Calculated properties

orthorhombic palladium disulfide was studied in r2SCANh, where its conventional cell volume equals 242.3 Å³ and its number of atoms in the cell equals 12.
Within r2SCAN, HfZrMn2Fe2P4 (space group C222) is found to have a conventional cell volume of 255.3 Å³, a number of formula units Z of 2 and a volume per atom of 12.77 Å³.
LiTaO3 (space group Pnma) was studied in SevenNet-l3i5 (machine-learned potential), where its conventional cell volume equals 218.0 Å³ and its number of atoms in the cell equals 20.
MoWAu10 (space group C2/m) was studied in r2SCAN+D3(BJ), where its conventional cell volume equals 412.2 Å³ and its number of formula units Z equals 2.
Within optB88-vdW, chalcopyrite zinc tin phosphide is found to have a conventional cell volume (Z = 4) of 370.9 Å³.
Within r2SCAN, Mg3 Se4 Zn1 (space group Amm2, orthorhombic) is found to have a conventional cell volume of 406.1 Å³ and a number of formula units Z of 2.
Cr1 Fe1 O8 V2 (space group Pmma, orthorhombic) was studied in r2SCAN+U, where its conventional cell volume (Z = 2) equals 281.3 Å³.
Si3 Sn1 (space group P3m1, trigonal) was studied in PBEsol, where its conventional cell volume equals 92.95 Å³ and its number of formula units Z equals 1.
Within r2SCAN+rVV10, Ge1 Se10 W4 (space group P-3m1, trigonal) is found to have a conventional cell volume of 318.3 Å³ and a number of atoms in the cell of 15.
Within r2SCAN+rVV10, Li2AgYBr6 (space group C2) is found to have a conventional cell volume (Z = 2) of 530.8 Å³.
Within vdW-DF-C09, Au1 Rb1 Se1 (space group Cmcm, orthorhombic) (remark: doubtful: it relaxed to a cell whose proportions differ from the given one's by over 8%) is found to have a conventional cell volume of 352.5 Å³ and a number of formula units Z of 4.
low cristobalite (silicon dioxide) was studied in r2SCAN, where its conventional cell volume equals 172.1 Å³, its number of formula units Z equals 4 and its volume per atom equals 14.34 Å³.
Within r2SCAN, Ti3 V1 W1 (space group P-1, triclinic) is found to have a conventional cell volume of 161.7 Å³ and a number of formula units Z of 2.
Cu2ZnGeTeSe3 (space group Cm) was studied in PET-MAD-S 1.6 (machine-learned potential), where its conventional cell volume equals 369.9 Å³ and its number of atoms in the cell equals 16.
Within PBEsol+U, Ag1 Al3 Ba1 (space group I4mm, tetragonal) is found to have a conventional cell volume of 227.5 Å³ and a number of formula units Z of 2.
Within r2SCAN, Rh2TiSb (space group I4/mmm) is found to have a conventional cell volume (8 atoms) of 124.6 Å³.
HfTi2Au2NiAl3 (space group Amm2) was studied in HSE06, where its conventional cell volume equals 293.7 Å³ and its number of atoms in the cell equals 18.
Within r2SCAN, Ag1 Y3 Zn2 (space group P4/mmm, tetragonal) is found to have a conventional cell volume of 138.0 Å³ and a number of atoms in the cell of 6.
Within rMS-RPBEl, O3 Pt1 Sr1 (space group P6<sub>3</sub>22, hexagonal) is found to have a conventional cell volume of 160.4 Å³ and a number of formula units Z of 2.
Within SOGGA11, As2 Li1 Ni2 (space group Fmmm, orthorhombic) is found to have a conventional cell volume (20 atoms) of 310.8 Å³.
Bi1 Ni2 Sn1 (space group P-6m2, hexagonal) was studied in PBEsol, where its conventional cell volume equals 70.86 Å³ and its number of formula units Z equals 1.
Within PET-MAD-S 1.6 (machine-learned potential), Al1 Mg1 (space group P4/mmm, tetragonal) is found to have a conventional cell volume (Z = 1) of 37.53 Å³.
Ni4 Pt1 Zn5 (space group C2/m, monoclinic) was studied in PBE, where its conventional cell volume equals 254.3 Å³ and its number of formula units Z equals 2.
Within r2SCAN, As1 Ga1 N1 Sb1 (space group Pmn2<sub>1</sub>, orthorhombic) is found to have a conventional cell volume (Z = 2) of 157.7 Å³.